CaAcTl2 [Fm-3m] by r²SCAN -> formation energy per atom -0.5 eV per atom
TaV5Ru6 [Cmmm, No. 65] by r²SCAN -> formation energy per atom -0.3 eV per atom
RbIn2PuI6 [R3, No. 146] by r²SCAN+rVV10 -> formation energy per atom -1.1 eV per atom
LiMg2AlS4 [Pmn2_1, No. 31] by r²SCAN -> formation energy per atom -1.6 eV per atom
Ta2VMo [Fm-3m, No. 225] by r²SCAN -> formation energy per atom -0.1 eV per atom
Ag2InSe2S [Cc, No. 9] by r²SCAN+D3(BJ)-ATM (remark: doubtful: it includes the strain energy of another functional's geometry) -> formation energy per atom -0.3 eV per atom
MnCu2Al Heusler alloy [Fm-3m, No. 225] by GGA-PBEsol -> formation energy per atom -0.1 eV per atom
SnCd3Se4 [I4/mmm, No. 139] by PET-OMat-S (machine-learned potential) -> formation energy per atom -0.5 eV per atom
SrTaNO2 [I4cm, No. 108] by HSE -> formation energy per atom -2.5 eV per atom
Pb2Cd2STe3 [C2/m, No. 12] by LDA (remark: doubtful: it includes the strain energy of another functional's geometry) -> formation energy per atom -0.3 eV per atom
Cu4SiP8 [I41/a] by r²SCAN -> formation energy per atom -0.2 eV per atom
YI2F [Immm, No. 71] by r²SCAN+rVV10 -> formation energy per atom -2.6 eV per atom
Mg2MnGaN4 [Pmn2_1, No. 31] by r²SCAN -> formation energy per atom -0.6 eV per atom
Sc5Si2S2 [Cmce, No. 64] by r²SCAN -> formation energy per atom -1.3 eV per atom
MgSn8 [I4/mmm, No. 139] by GGA-PBEsol -> formation energy per atom 0.0 eV per atom
RuCuZn2 [Fm-3m, No. 225] by r²SCAN -> formation energy per atom -0.1 eV per atom
Ge3SiC [Cm, No. 8] by MS-B86bl (remark: doubtful: it includes the strain energy of another functional's geometry) -> formation energy per atom 0.4 eV per atom
SrBi4Fe4TiO15 [Cm, No. 8] by r²SCAN+U -> formation energy per atom -1.9 eV per atom
C15H13Br2MnN3 [P-1] by r²SCAN+rVV10 -> formation energy per atom -0.1 eV per atom
MnIrS3 [R-3, No. 148] by r²SCAN -> formation energy per atom -0.7 eV per atom
RuPt7 [Fm-3m] by r²SCAN -> formation energy per atom 0.0 eV per atom
magnesium hafnate [R-3, No. 148] by GGA-PBEsol (remark: doubtful: two programs disagree under PBEsol) -> formation energy per atom -3.2 eV per atom
CGe2 [I41/amd] by r²SCAN -> formation energy per atom 0.6 eV per atom
Ti3GaC2 MAX phase by LDA -> formation energy per atom -0.9 eV per atom